Sr4Pt3P [Pmm2, #25] was studied in DFT-r2SCAN, where its total DOS at the Fermi energy calculated with SOC equals 0.30 per eV per atom.
Within r2SCAN+rVV10, Na3CrV2Te6 [C2/m, #12] is found to have a total DOS at the Fermi energy calculated with SOC of 0.30 per eV per atom.
Within DFT-r2SCAN, YAu4Zn2 [I4/mmm] is found to have a total DOS at the Fermi energy calculated with SOC of 0.41 per eV per atom.
Hg4InBr [P-1, #2] was studied in DFT-r2SCAN, where its total DOS at the Fermi energy calculated with SOC equals 0.13 per eV per atom.
Sr3Ni2Sn4 [C2/m, #12] was studied in DFT-r2SCAN, where its total DOS at the Fermi energy calculated with SOC equals 0.55 per eV per atom.
Within DFT-r2SCAN, Hf3Zn2Al3 [Cmcm, #63] is found to have a total DOS at the Fermi energy calculated with SOC of 0.37 per eV per atom and a binding energy per atom relative to free atoms (SOC included) of 4.37 eV per atom.
Within DFT-r2SCAN, Rh2Sn3 [P6_3/mmc, #194] is found to have a total DOS at the Fermi energy calculated with SOC of 0.33 per eV per atom.
Within DFT-r2SCAN, Rh4Sb [I4/m] is found to have a total DOS at the Fermi energy calculated with SOC of 1.18 per eV per atom.
Within DFT-r2SCAN, Hf4AlSi4 [C2/m, #12] is found to have a total DOS at the Fermi energy calculated with SOC of 0.41 per eV per atom and a binding energy per atom relative to free atoms (SOC included) of 5.90 eV per atom.
Within DFT-r2SCAN, Sc2NiIr [P4/mmm, #123] is found to have a total DOS at the Fermi energy calculated with SOC of 0.53 per eV per atom and a binding energy per atom relative to free atoms (SOC included) of 5.53 eV per atom.
Ta2Ni3Ge [P6_3/mmc, #194] was studied in DFT-r2SCAN, where its total DOS at the Fermi energy calculated with SOC equals 0.54 per eV per atom.
Within DFT-r2SCAN, CrRh2Te4 [C2/m, #12] is found to have a total DOS at the Fermi energy calculated with SOC of 0.33 per eV per atom.
YRh2IrGa4 [R-3m, #166] was studied in DFT-r2SCAN, where its total DOS at the Fermi energy calculated with SOC equals 0.29 per eV per atom.
Ba3In2Sn3 [Cmcm] was studied in DFT-r2SCAN, where its total DOS at the Fermi energy calculated with SOC equals 0.23 per eV per atom.
MgAu3In5 [C2/c] was studied in DFT-r2SCAN, where its total DOS at the Fermi energy calculated with SOC equals 0.33 per eV per atom.
Within DFT-r2SCAN, La3NiPt [C2/m] is found to have a total DOS at the Fermi energy calculated with SOC of 0.91 per eV per atom and a binding energy per atom relative to free atoms (SOC included) of 4.84 eV per atom.
Within r2SCAN+rVV10, AuV2Te6 [C2/m, #12] is found to have a total DOS at the Fermi energy calculated with SOC of 0.38 per eV per atom.
Within DFT-r2SCAN, SrMg3Ir [Pm-3m, #221] is found to have a total DOS at the Fermi energy calculated with SOC of 0.39 per eV per atom.
Within DFT-r2SCAN, TbAu3Al7 [R-3c, #167] is found to have a total DOS at the Fermi energy calculated with SOC of 0.18 per eV per atom.
Hg2SnSiAs4 [I-4, #82] was studied in r2SCAN+rVV10, where its total DOS at the Fermi energy calculated with SOC equals 0.002 per eV per atom.
Mg4Ag5Sn [P4/mmm, #123] was studied in DFT-r2SCAN, where its total DOS at the Fermi energy calculated with SOC equals 0.25 per eV per atom.
V6WCr5 [Cmmm] was studied in DFT-r2SCAN, where its total DOS at the Fermi energy calculated with SOC equals 1.04 per eV per atom and its binding energy per atom relative to free atoms (SOC included) equals 4.36 eV per atom.
Within r2SCAN+rVV10, Ba6Pt2Au [P-31m, #162] is found to have a total DOS at the Fermi energy calculated with SOC of 0.62 per eV per atom.
Y2Ir3Si4 [Cmce, #64] was studied in DFT-r2SCAN, where its total DOS at the Fermi energy calculated with SOC equals 0.42 per eV per atom and its binding energy per atom relative to free atoms (SOC included) equals 6.09 eV per atom.
Within r2SCAN+rVV10, Th4Si2AsSe [I4/mmm] is found to have a total DOS at the Fermi energy calculated with SOC of 0.58 per eV per atom.
Within DFT-r2SCAN, Y2IrGe2 [P4/mbm, #127] is found to have a total DOS at the Fermi energy calculated with SOC of 0.47 per eV per atom.
MgGa6Sn [P4/mmm, #123] was studied in DFT-r2SCAN, where its total DOS at the Fermi energy calculated with SOC equals 0.37 per eV per atom.
NH4ReCl6 [C2/c, #15] was studied in r2SCAN+rVV10, where its total DOS at the Fermi energy calculated with SOC equals 0.32 per eV per atom.
AgGaSn [P4/nmm, #129] was studied in DFT-r2SCAN, where its total DOS at the Fermi energy calculated with SOC equals 0.36 per eV per atom.
β-Ni3Sb was studied in DFT-r2SCAN, where its total DOS at the Fermi energy calculated with SOC equals 0.61 per eV per atom.
Within DFT-r2SCAN, Sr2Au3InGa4 [P-4m2] is found to have a total DOS at the Fermi energy calculated with SOC of 0.39 per eV per atom.
Within DFT-r2SCAN, Au6ZnBi [P4/mmm] is found to have a total DOS at the Fermi energy calculated with SOC of 0.35 per eV per atom.